formula & symmetry & system & method & remark & result \\
\hline
Ag2Co3F8 & C2/m, monoclinic & - & r²SCAN+U & - & Curie Weiss temperature 9.7 K \\
Ga4BiSb3 & I4mm & - & r²SCAN+D3(BJ) & doubtful: it relaxed to a cell whose proportions differ from the given one's by over 8% & bulk modulus 32 GPa \\
TlNi2Se2 & I4/mmm, tetragonal & - & r2SCAN & - & states at Fermi level with spin-orbit coupling 0.54 per eV per atom \\
Bi2Cu2O2TeSe & P4mm & electrons & HSE06 with spin–orbit coupling & - & Seebeck coefficient at 300 K (doping 1e+19 per cm³) -173 μV/K; Seebeck coefficient at 300 K (doping 1e+20 per cm³) -55 μV/K \\
BaYb2NiO5 & Immm, orthorhombic & - & r²SCAN+U & - & magnetic moment 0.0 μB/atom \\
SrCaCuSb2 & Cmc21 & - & r²SCAN+rVV10 & - & bulk modulus 43 GPa \\
BaMnSiSe4 & P21/m, monoclinic & - & r²SCAN+rVV10 & - & energy above hull 69 meV/atom; cohesive energy 4.21 eV/atom; density 4.82 g/cm³ \\
CaIr2P2 & P3221, trigonal & - & r2SCAN & - & vibrational free energy (50 K) 43 meV/atom; vibrational free energy (100 K) 40 meV/atom; vibrational free energy (200 K) 25 meV/atom; vibrational free energy (298 K) 0.0 meV/atom; vibrational free energy (600 K) -117 meV/atom; vibrational free energy (1000 K) -329 meV/atom \\
Ni4CuSi & C2/m & - & r2SCAN & - & electrons per atom (filled shells, Ni 3d) 8.9; band centre from the Fermi level (filled shells, Ni 3d) -1.93 eV; electrons per atom (filled shells, Cu 3d) 9.7; band centre from the Fermi level (filled shells, Cu 3d) -3.02 eV; electrons per atom (filled shells, Si 3p) 3.1; band centre from the Fermi level (filled shells, Si 3p) -5.33 eV \\
Sr2HgMoO6 & I4/m, tetragonal & - & PBEsol & - & electron effective mass 0.43 m_e \\
amorphous Al63Si37 oxynitride with 11% N & - & - & r²SCAN+rVV10 & a learned potential made the glass; this method failed its lab check; its conductivities tend to be low & Allen-Feldman thermal conductivity (600 K) 1.54 W/(m K) \\
Y2Co3 & Cmce, orthorhombic & - & r2SCAN & - & field gradient Vzz (Y) -3.04 ×10²¹ V/m²; field gradient's asymmetry (Y) 0.20 \\
Li3Sb11S18 & P1, triclinic & - & r²SCAN+rVV10 & - & formation energy -0.5 eV/atom \\
Cr3TeSe2 & Cmcm & - & PBEsol+DMFT at 600 K with a fixed double counting, paramagnetic & - & paramagnet's gap by DMFT 0.0 eV; largest instantaneous local moment along one axis by DMFT 4.15 μB; paramagnet's largest lasting local moment along one axis by DMFT 4.02 μB \\
Sr3Pt2Ga3 & Cmcm, orthorhombic & - & r2SCAN & - & unscreened plasma energy of free electrons 3.02 eV; least unscreened plasma energy over polarisations 1.71 eV; lowest plasmon 11.90 eV; plasmonic quality −ε1/ε2 at 633 nm 0.33; sunlight absorbed by an opaque piece 41 %; daylight through a 10 nm film 38 % \\
Th3OsTe2 & C2/m, monoclinic & - & r²SCAN+rVV10 & - & formation energy -1.1 eV/atom \\
columbite CoNb2O6 & - & - & r²SCAN+U and HSE06 & - & strongest infrared line 664 cm-1; strongest infrared line's intensity 1783 km/mol; total infrared intensity 12075 km/mol; highest polar longitudinal frequency 879 cm-1 \\
P63/mmc carbon(0001) deposited on Cmcm zirconium disilicide (001) & - & - & r²SCAN+rVV10 & - & work of separation 0.37 J/m²; shortest distance across 3.38 Å; contact potential -0.14 eV \\
Ba6PtP & C2/m & - & r²SCAN+rVV10 & - & field gradient's asymmetry (P) 0.15 \\
AgZn2AlSe4 & I-42m, tetragonal & zinc on the aluminum site (ZnAl) & r²SCAN with HSE06 band edges & - & unpaired electrons (charge +1) 0.00; unpaired electrons (charge 0) 1; unpaired electrons (charge -1) 0.00 \\
MnCoPt2Ni2 & P2/m, monoclinic & (001) slab, d_slab = 6.3 Å & PET-OMat-S (machine-learned potential) & - & surface energy 1.4 J/m2 \\
CrNiRuAl & F-43m & - & r2SCAN & - & mean Bader charge (Cr) 0.81 e; mean Bader charge (Ni) -0.83 e; mean Bader charge (Ru) -1.87 e; mean Bader charge (Al) 1.89 e \\
BiIn2SbO8 & Cmmm, orthorhombic & - & r2SCAN & - & electron density of states mass 0.17 m_e; effective density of conduction states at 300 K 1.8e+18 per cm³; distance to the next conduction band 4.02 eV; hole mass 1.8 m_e; hole density of states mass 1.8 m_e; effective density of valence states at 300 K 5.9e+19 per cm³ \\
InGa2NAs2 & Imm2, orthorhombic & - & PBEsol & - & lowest optical phonon at the zone centre (negative if imaginary) 54.11 cm⁻¹ \\